Calculated properties

Crystal & Space group & Method & Result \\
\hline
NaBC6H3F5 & P21 & r2SCAN+rVV10 & C46 1.1 GPa \\
KHC$_3$O$_2$ & P2$_1$/c, No. 14 & DFT-r2SCAN & C11 21.4 GPa; C12 17.9 GPa; C13 15.2 GPa; C22 37.6 GPa; C23 23.9 GPa; C33 56.6 GPa \\
ZrCr$_2$O$_8$ & Pmn2$_1$, No. 31 & DFT-r2SCAN & C44 52.1 GPa; C55 19.8 GPa; C66 8.2 GPa \\
PbBa$_5$S$_6$ & C2/m, No. 12 & r2SCAN+rVV10 & C46 13.6 GPa \\
Ta$_2$HfScC$_4$ & P2/m, No. 10 & DFT-r2SCAN & C46 14.6 GPa \\
AuAg$_6$Mg & P4/mmm, No. 123 & DFT-r2SCAN & C11 143 GPa; C12 63.6 GPa; C13 94.1 GPa; C33 120 GPa; C44 48.6 GPa; C66 19.3 GPa \\
Cd$_2$GeSiP$_4$ & I-4, No. 82 & DFT-r2SCAN & C11 120 GPa; C12 56.1 GPa; C13 62.4 GPa; C33 104 GPa; C44 54.9 GPa; C66 51.8 GPa \\
Mg2MnTi2S6 & C2/m & DFT-r2SCAN & C44 44.1 GPa; C55 46.0 GPa \\
MgBi$_2$O$_4$ & C2/m, No. 12 & DFT-r2SCAN & C46 4.0 GPa \\
β-NbPd3 & Pmmn & DFT-r2SCAN & C44 78.0 GPa; C55 79.8 GPa; C66 64.1 GPa \\
SnZrSc$_6$ & P4/mmm, No. 123 & DFT-r2SCAN & C11 109 GPa; C12 30.4 GPa; C13 49.6 GPa; C33 88.1 GPa; C44 52.3 GPa; C66 10.4 GPa \\
ScCu4Ag & F-43m & DFT-r2SCAN & C11 195 GPa; C12 100 GPa; C44 54.4 GPa \\
MnBaSi$_2$S$_6$ & C2/c, No. 15 & DFT-r2SCAN & C44 26.2 GPa; C55 30.0 GPa; C66 23.7 GPa; C15 1.9 GPa; C25 0.1 GPa; C35 0.4 GPa \\
SnPd$_8$Fe$_2$ & C2/m, No. 12 & DFT-r2SCAN & C44 69.4 GPa; C55 34.8 GPa; C66 74.5 GPa; C15 -19.1 GPa; C25 5.6 GPa; C35 13.3 GPa \\
CrSnS$_2$O$_8$ & C2/m, No. 12 & r2SCAN+U & C44 13.5 GPa; C55 18.1 GPa; C66 14.5 GPa; C15 10.9 GPa; C25 6.3 GPa; C35 2.7 GPa \\
Y3Co4 & Immm & DFT-r2SCAN & C11 153 GPa; C12 50.6 GPa; C13 69.3 GPa; C22 133 GPa; C23 63.3 GPa; C33 117 GPa \\
ZrTiGe & I4/mmm & DFT-r2SCAN & C11 188 GPa; C12 125 GPa; C13 68.9 GPa; C33 291 GPa; C44 84.6 GPa; C66 132 GPa \\
VSe$_2$F$_5$ & P-1, No. 2 & r2SCAN+U+rVV10 & C11 233 GPa; C12 22.9 GPa; C13 12.9 GPa; C22 34.0 GPa; C23 19.5 GPa; C33 46.5 GPa \\
Cu3TaNbO8 & P1 & DFT-r2SCAN & C44 52.0 GPa; C55 74.9 GPa; C66 67.7 GPa; C14 3.6 GPa; C15 -53.1 GPa; C16 29.7 GPa \\
Mn2ZrTaO8 & Cmmm & r2SCAN+U & C11 486 GPa; C12 25.4 GPa; C13 111 GPa; C22 325 GPa; C23 151 GPa; C33 469 GPa \\
PbSrSiO$_4$ & P2$_1$2$_1$2$_1$, No. 19 & DFT-r2SCAN & C44 46.2 GPa; C55 48.2 GPa; C66 40.3 GPa \\
Sn$_3$Na$_4$S$_8$ & C2/c, No. 15 & DFT-r2SCAN & C11 45.3 GPa; C12 28.4 GPa; C13 24.6 GPa; C22 38.8 GPa; C23 21.5 GPa; C33 59.0 GPa \\
CsC$_2$O$_2$ & C2/m, No. 12 & DFT-r2SCAN & C44 8.1 GPa; C55 6.1 GPa; C66 6.8 GPa; C15 -7.5 GPa; C25 -2.6 GPa; C35 -4.8 GPa \\
CaRuGe & P4/nmm & DFT-r2SCAN & C11 156 GPa; C12 48.6 GPa; C13 43.9 GPa; C33 83.7 GPa; C44 32.7 GPa; C66 74.2 GPa \\
Al$_2$Ga$_3$ & P-1, No. 2 & DFT-r2SCAN & C44 12.0 GPa; C55 17.1 GPa; C66 7.4 GPa; C14 0.5 GPa; C15 7.3 GPa; C16 1.4 GPa \\
CuRh$_2$Ta & Fm-3m, No. 225 & DFT-r2SCAN & C11 274 GPa; C12 235 GPa; C44 130 GPa \\
IrTaSe$_4$ & Cm, No. 8 & r2SCAN+rVV10 & C44 47.8 GPa; C55 10.7 GPa; C66 20.8 GPa; C15 3.5 GPa; C25 -5.3 GPa; C35 -33.9 GPa \\
CrV$_2$P$_3$O$_{12}$ & C2/c, No. 15 & r2SCAN+U & C11 225 GPa; C12 117 GPa; C13 107 GPa; C22 244 GPa; C23 139 GPa; C33 263 GPa \\
ScErS$_3$ & Pnma, No. 62 & DFT-r2SCAN & C11 190 GPa; C12 58.2 GPa; C13 62.8 GPa; C22 113 GPa; C23 46.6 GPa; C33 125 GPa \\
Bi$_6$InCa$_2$ & C2/m, No. 12 & r2SCAN+rVV10 & C11 47.5 GPa; C12 22.5 GPa; C13 26.9 GPa; C22 64.7 GPa; C23 39.4 GPa; C33 68.3 GPa \\
Al$_4$Pt$_3$Pd & R3, No. 146 & DFT-r2SCAN & C15 -2.4 GPa \\
rubidium hexaiodotellurate (Rb$_2$TeI$_6$) & Fm-3m, No. 225 & r2SCAN+rVV10 & C11 20.9 GPa; C12 11.6 GPa; C44 9.3 GPa \\